[r2SCAN+U+rVV10, quasi-harmonic to first order, at constant pressure, with the electrons' part, if any] CuAs2O4 [P42/mbc, no. 135]: r2SCAN+U isobaric heat capacity at 300 K = 135.8 J/(mol K)
[r2SCAN] Ca2YSbO6 [R-3, no. 148]: isochoric heat capacity C_V at T = 50 K = 29 J/(mol K), isochoric heat capacity C_V at T = 100 K = 85 J/(mol K), isochoric heat capacity C_V at T = 200 K = 160 J/(mol K), isochoric heat capacity C_V at T = 298 K = 197 J/(mol K), isochoric heat capacity C_V at T = 600 K = 233 J/(mol K), isochoric heat capacity C_V at T = 1000 K = 243 J/(mol K)
[r2SCAN] Y3MnAu5 [R-3, no. 148]: isochoric heat capacity C_V at T = 50 K = 123.3 J/(mol K), isochoric heat capacity C_V at T = 100 K = 186.3 J/(mol K), isochoric heat capacity C_V at T = 200 K = 213.3 J/(mol K), isochoric heat capacity C_V at T = 298 K = 219.6 J/(mol K), isochoric heat capacity C_V at T = 600 K = 223.2 J/(mol K), isochoric heat capacity C_V at T = 1000 K = 224.1 J/(mol K)
[r2SCAN] Pd2Pt3Zn [Fddd, no. 70]: ΔE_hull = 0.0 meV atom⁻¹, cohesive energy = 4.73 eV/atom, DOS(E_F) = 1.10 per eV per atom, γ_bare = 15.54 mJ/(mol K²), volumetric mass density = 16.11 g/cm3, spin-orbit-corrected formation energy per atom = -0.268 eV/atom
[r2SCAN+rVV10] CH5FO4PSc [P212121]: isochoric heat capacity C_V at T = 50 K = 29 J/(mol K), isochoric heat capacity C_V at T = 100 K = 73 J/(mol K), isochoric heat capacity C_V at T = 200 K = 134 J/(mol K), isochoric heat capacity C_V at T = 298 K = 172 J/(mol K), isochoric heat capacity C_V at T = 600 K = 234 J/(mol K), isochoric heat capacity C_V at T = 1000 K = 269 J/(mol K)
[r2SCAN] YRhSbO [P4/nmm, no. 129]: ΔE_hull = 99 meV atom⁻¹, cohesive energy = 5.71 eV/atom, DOS(E_F) = 0.44 per eV per atom, γ_bare = 4.12 mJ/(mol K²), volumetric mass density = 7.48 g/cm3, spin-orbit-corrected formation energy per atom = -1.970 eV/atom
[r2SCAN+rVV10] Y6SiAs2Te3 [C2/m, no. 12]: ΔE_hull = 3 meV atom⁻¹, cohesive energy = 5.35 eV/atom, DOS(E_F) = 0.33 per eV per atom, γ_bare = 9.5 mJ/(mol K²), volumetric mass density = 5.65 g/cm3, spin-orbit-corrected formation energy per atom = -1.633 eV/atom
[r2SCAN+rVV10] Cu3MnTe4 [P-43m, no. 215]: ΔE_hull = 29 meV atom⁻¹, cohesive energy = 3.41 eV/atom, DOS(E_F) = 0.52 per eV per atom, γ_bare = 9.92 mJ/(mol K²), volumetric mass density = 6.59 g/cm3, spin-orbit-corrected formation energy per atom = -0.176 eV/atom